Q: What does r²SCAN+DMFT at 600 K with a fixed double counting give for IrFe<sub>2</sub>Na<sub>3</sub>As<sub>3</sub> in #59 (double counting: fixed, bands: r2scan, kelvin: 600)?
A: The percentage of magnetic-ion-derived states at the poorer edge of the DMFT gap E<sub>g</sub>, reported as 0 if E<sub>g</sub> is zero or set by a wide band is 0.00 %.

Task: estimate the PBEsol+DMFT at 600 K with a fixed double counting result for Ru<sub>2</sub>MnTi<sub>3</sub>O in #227 (double counting: fixed, bands: pbesol, kelvin: 600).
Answer: percentage of magnetic-ion-derived states at the poorer edge of the DMFT gap E<sub>g</sub>, reported as 0 if E<sub>g</sub> is zero or set by a wide band 0.00 %

Q: What does PBEsol+DMFT at 600 K with a fixed double counting give for AlB2-type titanium diboride in #191?
A: The percentage of magnetic-ion-derived states at the poorer edge of the DMFT gap E<sub>g</sub>, reported as 0 if E<sub>g</sub> is zero or set by a wide band is 0.00 %.

Task: estimate the PBEsol+DMFT at 600 K with a fixed double counting result for Ni<sub>2</sub>Sb<sub>3</sub> in #167.
Answer: percentage of magnetic-ion-derived states at the poorer edge of the DMFT gap E<sub>g</sub>, reported as 0 if E<sub>g</sub> is zero or set by a wide band 0.00 %

Task: estimate the PBEsol+DMFT at 600 K with a fixed double counting result for CuCo<sub>6</sub>P<sub>4</sub> in #187.
Answer: percentage of magnetic-ion-derived states at the poorer edge of the DMFT gap E<sub>g</sub>, reported as 0 if E<sub>g</sub> is zero or set by a wide band 0.00 %

Task: estimate the r²SCAN+DMFT at 600 K with a fixed double counting result for YFeGeSi in Cmcm (double counting: fixed, bands: r2scan, kelvin: 600).
Answer: percentage of magnetic-ion-derived states at the poorer edge of the DMFT gap E<sub>g</sub>, reported as 0 if E<sub>g</sub> is zero or set by a wide band 0.00 %

Task: estimate the PBEsol+DMFT at 600 K with a fixed double counting result for Mn<sub>4</sub>C in #221.
Answer: percentage of magnetic-ion-derived states at the poorer edge of the DMFT gap E<sub>g</sub>, reported as 0 if E<sub>g</sub> is zero or set by a wide band 0.00 %

Q: What does r²SCAN+DMFT at 600 K with a fixed double counting give for MnPd4H in Cmmm (double counting: fixed, bands: r2scan, kelvin: 600)?
A: The percentage of magnetic-ion-derived states at the poorer edge of the DMFT gap E<sub>g</sub>, reported as 0 if E<sub>g</sub> is zero or set by a wide band is 0.00 % and the average long-lived magnetic moment of the Mn atoms from DMFT is 4.22 μB.

Q: What does r²SCAN+DMFT at 600 K with a fixed double counting give for VPdAu in Pmmn (double counting: fixed, bands: r2scan, kelvin: 600)?
A: The percentage of magnetic-ion-derived states at the poorer edge of the DMFT gap E<sub>g</sub>, reported as 0 if E<sub>g</sub> is zero or set by a wide band is 0.00 %.

Q: What does r²SCAN+DMFT at 600 K with a fixed double counting give for MnTa in #221 (double counting: fixed, kelvin: 600)?
A: The percentage of magnetic-ion-derived states at the poorer edge of the DMFT gap E<sub>g</sub>, reported as 0 if E<sub>g</sub> is zero or set by a wide band is 0.00 %.

Task: estimate the PBEsol+DMFT at 600 K with a fixed double counting result for IrAc in #63.
Answer: percentage of magnetic-ion-derived states at the poorer edge of the DMFT gap E<sub>g</sub>, reported as 0 if E<sub>g</sub> is zero or set by a wide band 0.00 %

Task: estimate the PBEsol+DMFT at 600 K with a fixed double counting result for MnB<sub>3</sub> in #12 (double counting: fixed, bands: pbesol, kelvin: 600).
Answer: percentage of magnetic-ion-derived states at the poorer edge of the DMFT gap E<sub>g</sub>, reported as 0 if E<sub>g</sub> is zero or set by a wide band 0.00 % and average long-lived magnetic moment of the Mn atoms from DMFT 0.16 μB

Q: What does r²SCAN+DMFT at 600 K with a fixed double counting give for MoBaO<sub>3</sub> in #194 (double counting: fixed, bands: r2scan, kelvin: 600)?
A: The percentage of magnetic-ion-derived states at the poorer edge of the DMFT gap E<sub>g</sub>, reported as 0 if E<sub>g</sub> is zero or set by a wide band is 0.00 %.

Task: estimate the r²SCAN+DMFT at 600 K with no U on the anions result for VMgO<sub>3</sub> in #63 (double counting: following, bands: r2scan, kelvin: 600).
Answer: percentage of magnetic-ion-derived states at the poorer edge of the DMFT gap E<sub>g</sub>, reported as 0 if E<sub>g</sub> is zero or set by a wide band 82 %

Task: estimate the r²SCAN+DMFT at 600 K result for CuPbF<sub>4</sub> in #140 (double counting: following, bands: r2scan, kelvin: 600).
Answer: percentage of magnetic-ion-derived states at the poorer edge of the DMFT gap E<sub>g</sub>, reported as 0 if E<sub>g</sub> is zero or set by a wide band 8 %

Q: What does PBEsol+DMFT at 600 K with J = 0.88 eV and a fixed double counting give for Nb<sub>8</sub>Ta<sub>7</sub>CrS<sub>8</sub> in #99 (j: 0.88, double counting: fixed, bands: pbesol, kelvin: 600)?
A: The percentage of magnetic-ion-derived states at the poorer edge of the DMFT gap E<sub>g</sub>, reported as 0 if E<sub>g</sub> is zero or set by a wide band is 0.00 %.